compound	space group	theory	principal refractive index at 589 nm (11° from a)	RI at 589 nm (along b)	n(589 nm) at 23° from c
ordered NaAlSe1.5S0.5	C2, no. 5	r2SCAN+rVV10 shifted to the HSE06 gap	2.15	2.21	2.21